r2SCAN+rVV10 predicts that orthorhombic Bi2IrO5 (No. 55) has a density ρ of 10.67 g/cc, an E_hull (compound itself excluded from the hull) of 76 meV per atom, an E_coh per atom of 4.51 eV/atom and a density of states at the Fermi level of 0.15 per eV per atom.
r2SCAN+rVV10 predicts that orthorhombic CaIn2Se4 (No. 66) has a B0 of 37 GPa.